First-principles data

InGa2BP4 (R3m), biaxially strained by +1% in the (0001) plane, cell otherwise fixed by GW (G₀W₀@HSE06) → calculated min. direct gap 1.051 eV
ZnGa2S2TeSe (P1) by DD-RSH-CAM → calculated min. direct gap 2.688 eV, median of the energy distribution of optical transitions 6.322 eV
Pb3ZrTi2O9 (P4mm) by r2SCAN+rVV10 (remark: doubtful: it relaxed to a cell whose proportions differ from the given one's by over 8%) → calculated min. direct gap 2.398 eV
AlB4N5 (Imm2), (001) in-plane biaxial strain of +2% by DFT-HSE06 → calculated min. direct gap 4.615 eV